DFT results

Formula & Symmetry & Theory & Result \\
\hline
NbW3S8 & P-6m2, No. 187 & PBE+D3(BJ) & conventional cell volume (Z = 1) 211.9 Å³ \\
BiYRa2O6 & C2/m, No. 12 & PBEsol & conventional cell volume (20 atoms) 322.3 Å³; volume per atom 16.11 Å³ \\
KIrSe2 & R3m & rev-vdW-DF2 & conventional cell volume (hexagonal axes) 279.5 Å³; number of atoms in the cell 12; volume per atom 23.30 Å³ \\
Pt4GeSi & P-6m2, No. 187 & PET-OMat-S (machine-learned potential) & conventional cell volume 93.57 Å³; number of atoms in the cell 6 \\
B2 AuMg & - & PBEsol & conventional cell volume (2 atoms) 34.51 Å³ \\
Na2Se & Cmce, No. 64 & r2SCAN+rVV10 & conventional cell volume (Z = 4) 292.9 Å³ \\
Tl6Zr & Fm-3m, No. 225 & PBEsol & conventional cell volume 761.0 Å³; number of formula units Z 4 \\
C9H9NO5S & P-1, No. 2 & r2SCAN+rVV10 & conventional cell volume 462.5 Å³; number of atoms in the cell 50; volume per atom 9.250 Å³ \\
SrSnHf2O6 & Pmm2 & PBEsol & conventional cell volume (Z = 1) 138.5 Å³ \\
Tl2NaCsI4 & P2/m, No. 10 & r2SCAN+rVV10 & conventional cell volume 350.6 Å³; number of formula units Z 1; volume per atom 43.82 Å³ \\
Y6NbO12 & R-3 & HSE06 & conventional cell volume (hexagonal axes, Z = 3) 766.1 Å³ \\
Re3Si & Pm-3n, No. 223 & PET-OMat-S (machine-learned potential) & conventional cell volume (8 atoms) 116.5 Å³ \\
SiTe2 & Fd-3m, No. 227 & r²SCAN & conventional cell volume 1321 Å³; number of atoms in the cell 48 \\
Zn17Cd18BaSe36 & I-42m, No. 121 & HSEsol & conventional cell volume (Z = 2) 3669 Å³ \\
Cr2SbO5 & I41/amd, No. 141 & PBE+U & conventional cell volume 442.9 Å³; number of atoms in the cell 32 \\
4H-SnS2 & P63mc, No. 186 & r2SCAN+D3(BJ)+SOC & conventional cell volume 138.1 Å³; number of formula units Z 2; volume per atom 23.02 Å³ \\
Cu2O3 & Fdd2, No. 43 & HSE06 & conventional cell volume (40 atoms) 399.5 Å³; volume per atom 9.988 Å³ \\
BeMgO2 & Cm, No. 8 & MS0 & conventional cell volume 146.7 Å³; number of atoms in the cell 16 \\
W5V2 & C2/m, No. 12 & MACE-MPA-0 (machine-learned potential) & conventional cell volume (14 atoms) 215.7 Å³; volume per atom 15.41 Å³ \\
Ti3Te2Se & R32, No. 155 & HSE06 & conventional cell volume (hexagonal axes, Z = 3) 347.3 Å³; volume per atom 19.30 Å³ \\
VTiN2 & R-3m, No. 166 & PBEsol & conventional cell volume (hexagonal axes, 12 atoms) 106.2 Å³; volume per atom 8.850 Å³ \\
Zn6Se5Te & P31m & r²SCAN & conventional cell volume (12 atoms) 283.7 Å³; volume per atom 23.64 Å³ \\
Zr2CoPdSi2 & C2/m & PBEsol & conventional cell volume (Z = 2) 183.3 Å³ \\
Zn4CdSe4Te & Imm2, No. 44 & r²SCAN & conventional cell volume 499.5 Å³; number of formula units Z 2 \\
Hf2ZrVN4 & Pmmm & HSE06 & conventional cell volume 89.94 Å³; number of atoms in the cell 8 \\
Cd4PbSeTe4 & R3m, No. 160 & LDA & conventional cell volume (hexagonal axes) 1023 Å³; number of formula units Z 3 \\
InAg2CuY4 & R-3m, No. 166 & PBEsol & conventional cell volume (hexagonal axes) 550.2 Å³; number of atoms in the cell 24; volume per atom 22.93 Å³ \\
Cd2GeTe4 & I-42m, No. 121 & PBEsol & conventional cell volume (Z = 2) 473.5 Å³ \\
LaBS3 & Pna21, No. 33 & HSE06 & conventional cell volume (20 atoms) 423.0 Å³; volume per atom 21.15 Å³ \\
Nb6C3N & R3, No. 146 & PBEsol & conventional cell volume (hexagonal axes, Z = 3) 377.9 Å³; volume per atom 12.60 Å³ \\
V3Cr2AlO12 & C2/m, No. 12 & r2SCAN+U & conventional cell volume 797.0 Å³; number of formula units Z 4 \\
Al3PAs2 & Cc, No. 9 & PBE & conventional cell volume (Z = 4) 542.3 Å³ \\